DFT-r2SCAN run on Ga2InAg2 (space group C2/m, No. 12) finished: Re εr at 633 nm wavelength = -21, imaginary relative permittivity (2nk) at 633 nm = 26
DFT-r2SCAN run on In3PdRu2Sc3 (space group P-62m, No. 189) finished: volume-normalised absorption cross-section of a small spherical particle in water over 400–700 nm = 15 μm²/μm³, volume-normalised absorption cross-section of a small spherical particle in water over 700–1350 nm = 6.7 μm²/μm³
RPBE run on InNaSe2 (space group R-3m, No. 166) finished: E_form = -0.75 eV/atom
r²SCAN + spin-orbit coupling run on KReO2F4 (space group P-421m) finished: magnitude of the valence-band spin splitting = 0.00 meV, spin splitting of the conduction band = 71 meV
DFT-r2SCAN run on RuLi2K3F9 (space group P-3m1, No. 164) finished: E_hull = 22 meV atom⁻¹, cohesion energy = 4.10 eV/atom, crystallographic density Dx = 3.33 g/cc
DFT-r2SCAN run on Pt3Rh3Ru2 (space group Immm, No. 71) finished: density of states at the Fermi energy = 0.99 per eV per atom
DFT-r2SCAN run on lacunar spinel V4AlS8 (space group F-43m, No. 216) finished: Js = 0.26 T, spin polarization at the Fermi level = -100 %
DFT-r2SCAN run on Al3AuSr2 (space group Fmmm, No. 69) finished: CIE 1976 lightness = 78, CIELAB a* = 7, CIELAB yellow-blue coordinate b* = 31, C*ab = 32
DFT-r2SCAN run on Mn3Ti3Ge2Si (space group P-62m, No. 189) finished: net magnetization = 0.85 μB/atom
HSEsol run on Kr (space group Fm-3m, No. 225) finished: calculated Eg = 8.62 eV; vs expt.: Kr (solid): band gap = 11.6 eV (direct)
DFT-r2SCAN run on GaY3OS (space group P21/m, No. 11) finished: stiffness coefficient c11 = 104 GPa, stiffness coefficient c12 = 59.5 GPa, stiffness coefficient c13 = 33.7 GPa, stiffness coefficient c22 = 136 GPa, stiffness coefficient c23 = 32.0 GPa, stiffness coefficient c33 = 123 GPa
DFT-r2SCAN run on Zr6MoTe2 (space group P-62m) finished: modulus of rigidity = 51.6 GPa, modulus of elasticity = 134 GPa, negative ratio of transverse to axial strain = 0.30, crystallographic density Dx = 7.54 g/cc, hydrostatic bulk modulus = 113 GPa, universal anisotropy index (5G_V/GR + KV/KR − 6) = 0.20
DFT-r2SCAN run on AlGaMgO4 (space group P4122, No. 91) finished: stiffness coefficient c11 = 374 GPa, stiffness coefficient c12 = 91.0 GPa, stiffness coefficient c13 = 149 GPa, stiffness coefficient c33 = 316 GPa, stiffness coefficient c44 = 143 GPa, stiffness coefficient c66 = 83.9 GPa
DFT-r2SCAN run on Zn3Au4Sr2Si (space group P-4m2, No. 115) finished: imaginary part of the interband dielectric function at 3 eV = 5.7, imaginary part of the interband dielectric function at 5 eV = 4.7
DD-RSH-CAM run on Lu2CaO4 (space group Pnma, No. 62), lutetium-on-calcium antisite (Lu_Ca) finished: transition level ε(+1/0) measured from the VBM = 6.07 eV, transition level ε(+1/0) measured down from the CBM = 0.79 eV, transition level ε(0/−1) measured from the VBM = 6.30 eV, transition level ε(0/−1) measured down from the CBM = 0.55 eV
DFT-r2SCAN run on SnRh3Mg3 (space group R-3m, No. 166) finished: Re εr at 633 nm wavelength = -2.7, imaginary relative permittivity (2nk) at 633 nm = 26